Simulation summary

[r2SCAN] Mg₂ZnSn [P4/mmm, no. 123]: calculated band gap with spin-orbit coupling = 0.00 eV
[HSE06] NaZr₂AsTe₂ [R3̄m, no. 166]: calculated band gap with spin-orbit coupling = 0.00 eV
[HSE06] Sc6SbAs2P3 [C2/m]: calculated band gap with spin-orbit coupling = 0.00 eV
[r2SCAN] Y₂PtAgAl₄ [Amm2, no. 38]: calculated band gap with spin-orbit coupling = 0.00 eV
[HSE06] CdZnS (10.4% Cd) [P6₃mc, no. 186], configurationally random alloy: calculated band gap with spin-orbit coupling = 3.27 eV, calculated gap bowing = 0.77 eV
[r2SCAN] Ti₅Bi₄ [I4/m, no. 87]: calculated band gap with spin-orbit coupling = 0.00 eV
[r2SCAN] FeNi₂Ir [I4̄m2, no. 119]: calculated band gap with spin-orbit coupling = 0.00 eV
[r2SCAN] CaAuIn3 [P21/m]: calculated band gap with spin-orbit coupling = 0.00 eV
[r2SCAN] Mg₅Pd₂AuIn₂ [P4/mbm, no. 127]: calculated band gap with spin-orbit coupling = 0.00 eV
[r2SCAN+rVV10] Y₆CoSb₂ [P6̄2m, no. 189]: calculated band gap with spin-orbit coupling = 0.00 eV
[r2SCAN] TaW₃Mo₈ [Cmmm, no. 65]: calculated band gap with spin-orbit coupling = 0.00 eV
[HSE06] InAlP (24.6% In) [F4̄3m, no. 216], configurationally random alloy: calculated band gap with spin-orbit coupling = 2.26 eV, least direct gap at the points calculated = 3.33 eV, calculated gap bowing = 0.13 eV
[HSE06] CdZn₇In₈P₈S₈ [P1, no. 1]: calculated band gap with spin-orbit coupling = 1.63 eV, density = 4.42 g/cm³, energy above competing phases = 57 meV/atom
[r2SCAN+rVV10] Hf₃Te₄ [P6₃/m, no. 176]: calculated band gap with spin-orbit coupling = 0.00 eV
[r2SCAN] Ni₁₅AlSn₄ [P4/mmm, no. 123]: calculated band gap with spin-orbit coupling = 0.00 eV
[HSE06] copper(I) bromide [F4̄3m, no. 216]: calculated band gap with spin-orbit coupling = 2.19 eV [measured: band gap = 3.05 eV (zinc blende, 298 K)]
[HSE06] Cu2ZnSn0.875Ge0.125S4 [Pmn21], random alloy: calculated band gap with spin-orbit coupling = 1.28 eV, calculated gap bowing = 0.11 eV
[r2SCAN] Ni₂Pt₈Ge [C2/m, no. 12]: calculated band gap with spin-orbit coupling = 0.00 eV
[r2SCAN+rVV10] Ba₂In₃Bi₅ [Ibam, no. 72]: calculated band gap with spin-orbit coupling = 0.00 eV
[HSE06] NbSb7F40 [P-1]: calculated band gap with spin-orbit coupling = 6.05 eV
[r2SCAN] Mo2IrB2 [P4/mbm]: calculated band gap with spin-orbit coupling = 0.00 eV
[HSE06] AuSn₂P [R3̄m, no. 166]: calculated band gap with spin-orbit coupling = 0.00 eV
[r2SCAN] Sc₄SbP₂ [Cmcm, no. 63]: calculated band gap with spin-orbit coupling = 0.00 eV
[r2SCAN] Sc₅Ru₄Hg [P4/mmm, no. 123]: calculated band gap with spin-orbit coupling = 0.00 eV
[r2SCAN+rVV10] Tl4PoSe5 [I4/m]: calculated band gap with spin-orbit coupling = 0.00 eV
[r2SCAN] NbCoIrGa [I4̄m2, no. 119]: calculated band gap with spin-orbit coupling = 0.00 eV
[HSE06] BiSnSe₃ [P2₁/m, no. 11]: calculated band gap with spin-orbit coupling = 0.00 eV
[r2SCAN] NaBa₄Am₃O₁₂ [Im3̄m, no. 229]: calculated band gap with spin-orbit coupling = 1.09 eV
[r2SCAN] Hf₃Zr₃CoGa₂ [P6̄2m, no. 189]: calculated band gap with spin-orbit coupling = 0.00 eV
[r2SCAN+rVV10] La₆CuTe₂ [P6̄2m, no. 189]: calculated band gap with spin-orbit coupling = 0.00 eV
[r2SCAN] Rh₄PtZn₂Ga [P4/mmm, no. 123]: calculated band gap with spin-orbit coupling = 0.00 eV
[r2SCAN+rVV10] SnSbSe₃ [P2₁/m, no. 11]: calculated band gap with spin-orbit coupling = 0.00 eV